Formula & Space group & System & Functional & Remark & Result \\
\hline
wurtz-stannite Li$_2$CdSnS$_4$ & - & nitrogen at the sulfur position ($\mathrm{N_{S}}$), under growth conditions most conducive to the defect, on the 2a site at (0, 0.68, 0.63) & r2SCAN with HSE06 band edges & - & defect formation energy at the valence band maximum (q = +3) 2.41 eV; defect formation energy at the valence band maximum (q = +2) 2.58 eV; defect formation energy at the valence band maximum (q = 0) 3.45 eV; defect formation energy at the valence band maximum (q = -1) 4.85 eV \\
monolayer HfS2 on NbN(100) & - & - & r2SCAN+rVV10 & - & unrelaxed separation energy per unit area 1.63 J m⁻²; vertical separation d$_z$ at the interface 2.59 Å; contact work function 3.14 eV; vacuum level shift on adding the 2D layer 1.85 eV \\
MgHfIrIn & F$\bar{4}$3m & - & PET-OMAD-S (machine-learned potential) & - & minimum optical phonon frequency ω$_{min}$ at the Γ point (imaginary modes negative) 118.1 cm⁻¹ \\
Fe$_6$Ni$_5$Rh & Cmmm & - & DFT (r2SCAN) & metallic, and in good metals electrons carry most of the heat & bulk modulus divided by modulus of rigidity 2.67; longitudinal wave velocity 5.77 km/s; transverse wave speed c$_T$ 2.89 km/s; mean sound velocity v$_m$ 3.24 km/s; θ$_{Debye}$ 427 K; minimum lattice thermal conductivity 1.3 W/(m K) \\
Y$_2$O & P$\bar{3}$m1 & - & r2SCAN+rVV10 & - & density of states within about 0.2 eV of the Fermi energy 0.985 states/eV per atom; mean Fermi velocity ⟨v$_F$⟩ 2.946 10⁵ m/s \\
Ti$_2$Pt$_2$S$_3$Se$_5$ & Pm & +0.75% uniaxial deformation along [001] & optB88-vdW & - & density of states within about 0.4 eV of the Fermi energy 0.261 states/eV per atom; energy relative to the unstrained structure 0.009 meV atom⁻¹; stress along the uniaxial loading direction (positive for tension) 0.191 GPa \\
MgAl$_{10}$O$_{16}$ & R3m & - & DFT (r2SCAN) & signs depend on the cell's orientation & piezoelectric modulus e$_{15}$ 0.14 C m⁻²; piezoelectric modulus e$_{22}$ 0.22 C m⁻²; piezoelectric modulus e$_{31}$ 0.08 C m⁻²; piezoelectric modulus e$_{33}$ -0.19 C m⁻² \\
NiIn$_3$Sn & C2/m & - & DFT (r2SCAN) & - & calculated electronic band gap E$_g$ with SOC included 0.00 eV \\
BaPd$_2$Ga & Pmmn & - & DFT (r2SCAN) & - & Allen-Dynes logarithmic average frequency ω$_{ln}$ calculated with the r2SCAN functional 10.4 meV; r2SCAN-calculated λ × mean-squared phonon energy 43 meV² \\
In$_2$GaP$_3$ & P3m1 & - & QSGW & - & calculated E$_g$^dir 1.712 eV \\
Y$_4$SiGe$_3$ & Cm & - & DFT (r2SCAN) & - & density of states within about 0.4 eV of the Fermi energy 0.470 states/eV per atom; highest zone-center phonon frequency of the computed cell 284.2 cm⁻¹; mixing enthalpy with respect to Cmcm YSi and Cmcm YGe 4.091 meV atom⁻¹ \\
Mg$_2$(BO$_3$)F & Pnma & - & DFT (r2SCAN) & - & 11 component of the elastic stiffness tensor in Voigt notation 288 GPa; 12 component of the elastic stiffness tensor in Voigt notation 66.7 GPa; 13 component of the elastic stiffness tensor in Voigt notation 79.0 GPa; 22 component of the elastic stiffness tensor in Voigt notation 212 GPa; 23 component of the elastic stiffness tensor in Voigt notation 64.6 GPa; 33 component of the elastic stiffness tensor in Voigt notation 278 GPa \\
FeSbSe & P2$_1$/c & fluorine at the selenium position ($\mathrm{F_{Se}}$), optimal growth conditions for forming the defect & r2SCAN with HSE06 band edges & - & defect formation energy at the valence band maximum (q = +1) 1.68 eV; defect formation energy at the valence band maximum (q = 0) 2.12 eV; defect formation energy at the valence band maximum (q = -1) 2.98 eV; defect formation energy at the valence band maximum (q = -3) 5.74 eV \\
V$_2$Co$_9$Ni & P4/mmm & - & DFT (r2SCAN) & - & density of states at the Fermi energy 0.92 per eV per atom \\
cubic Ag$_2$O & Pn$\bar{3}$m & oxygen interstitial ($\mathrm{O_{i}}$) & r2SCAN with HSE06 band edges & - & ε(+/0) − E$_v$ 0.36 eV; E$_c$ − ε(+/0) 0.78 eV; ε(0/-) − E$_v$ 1.12 eV; E$_c$ − ε(0/-) 0.02 eV \\
Fe2P-type Pt$_2$Ge & - & - & HSE06 + SOC & - & intrinsic carrier concentration at 300 K 2.1e+21 per cm³; intrinsic carrier concentration at 600 K 2.1e+21 per cm³; intrinsic carrier concentration at 900 K 2.2e+21 per cm³ \\